K3Al2GaSb3H3 (space group Cm, No. 8) by DFT-LDA → conventional cell volume 579.8 Å³, number of atoms in the cell 24, volume per atom 24.16 Å³
Sn3Bi2 (space group Pn-3m) by MACE-MPA-0 (machine-learned potential) → conventional cell volume (Z = 2) 395.8 Å³, volume per atom 39.58 Å³
CsRbH2I4 (space group I422) by PBEsol+D3 → conventional cell volume 607.6 Å³, number of formula units Z 2
Ti2WGe2 (space group P4/mbm, No. 127) by r2SCAN meta-GGA → conventional cell volume 154.7 Å³, number of formula units Z 2
RuNi2Ga3 (space group P4/mmm) by HSE06 hybrid DFT → conventional cell volume (Z = 1) 75.26 Å³
Au4Si2TeSe5 (space group Cm, No. 8) by DFT (PBEsol) → conventional cell volume 610.7 Å³, number of formula units Z 2
Ba3Sr3Bi2N2 (space group P6_3/mmc, No. 194) by r²SCAN+rVV10 → conventional cell volume 614.6 Å³, number of formula units Z 2
TiBiAl2O6 (space group R32, No. 155) by r2SCAN meta-GGA → conventional cell volume (hexagonal axes) 302.4 Å³, number of formula units Z 3, volume per atom 10.08 Å³
Hf2VPt (space group P4/mmm, No. 123) by HSE06 hybrid DFT → conventional cell volume (Z = 1) 70.86 Å³, volume per atom 17.72 Å³
InGa4AlN6 (space group Cm, No. 8) by DFT (PBE) → conventional cell volume 292.8 Å³, number of formula units Z 2
In5PAs4 (space group R3m, No. 160) by SevenNet-l3i5 (machine-learned potential) → conventional cell volume (hexagonal axes) 870.4 Å³, number of atoms in the cell 30, volume per atom 29.01 Å³
BaCaRu2O6 (space group Imm2, No. 44) by AM05 → conventional cell volume 242.3 Å³, number of formula units Z 2
NbPbAs (space group P4/nmm) by r2SCAN meta-GGA → conventional cell volume 128.3 Å³, number of atoms in the cell 6
CaZrTaN3 (space group P3m1) by r2SCAN meta-GGA → conventional cell volume 72.84 Å³, number of atoms in the cell 6
Cu3Au-type CrPt3 by optB88-vdW → conventional cell volume 60.23 Å³, number of formula units Z 1
Sn2CGe (space group P3m1, No. 156) by PET-OMat-S (machine-learned potential) → conventional cell volume (8 atoms) 181.5 Å³, volume per atom 22.69 Å³
CaNi2Sb2 (space group P4/nmm, No. 129) by r2SCAN meta-GGA → conventional cell volume 197.0 Å³, number of atoms in the cell 10
BaSrTi2O6 (space group Amm2, No. 38) by WC → conventional cell volume 246.0 Å³, number of atoms in the cell 20
Cr2NbO3 (space group P4/mmm, No. 123) by r2SCAN meta-GGA → conventional cell volume 65.70 Å³, number of atoms in the cell 6, volume per atom 10.95 Å³
CdCl2 (space group R-3m) by r²SCAN+D3(BJ) → conventional cell volume (hexagonal axes) 222.1 Å³, number of formula units Z 3, volume per atom 24.68 Å³
HfPtS4 (space group P2/m, No. 10) by PET-MAD-S 1.6+D3(BJ) (machine-learned potential) → conventional cell volume 123.2 Å³, number of formula units Z 1, volume per atom 20.53 Å³
zinc-blende HgSe (space group F-43m) by DFT (PBEsol) → conventional cell volume 232.2 Å³, number of atoms in the cell 8
La2IrPd3Sn4 (space group P-4m2) by r2SCAN meta-GGA → conventional cell volume 225.3 Å³, number of formula units Z 1, volume per atom 22.53 Å³
HfCuAl2 (space group P4/mmm, No. 123) by revTPSS → conventional cell volume (Z = 1) 62.52 Å³
RbTiH4 (space group P4/mmm, No. 123) by r2SCAN meta-GGA → conventional cell volume (6 atoms) 87.00 Å³, volume per atom 14.50 Å³
BSbO4 (space group I-4, No. 82) by DFT (PBEsol) → conventional cell volume 158.2 Å³, number of formula units Z 2, volume per atom 13.19 Å³
MgCoSe2 (space group P-4m2) by r2SCAN meta-GGA → conventional cell volume 190.0 Å³, number of formula units Z 2
MgZnO2 (space group P3m1, No. 156) by rigid-ion Morse (force field) → conventional cell volume 142.1 Å³, number of atoms in the cell 12
TiSi3C4 (space group Amm2, No. 38) by PET-OMAD-S (machine-learned potential) → conventional cell volume (Z = 2) 176.5 Å³
AlNiTe2Br2 (space group P-1, No. 2) by rev-vdW-DF2 → conventional cell volume 304.0 Å³, number of atoms in the cell 12
InBPAs (space group Pmm2, No. 25) by r2SCAN meta-GGA → conventional cell volume (Z = 1) 76.12 Å³, volume per atom 19.03 Å³
RbLiTa2O6 (space group R3m, No. 160) by DFT (PBE) → conventional cell volume (hexagonal axes, 30 atoms) 395.5 Å³